Formula & Space group & Theory & Nearest neighbours (Ti–O) [Å] & Nearest neighbours (Ca–O) [Å] \\
\hline
Ti$_{2}$Ca$_{3}$O$_{7}$ & Imm2 & r2SCAN & 1.85 & 2.25 \\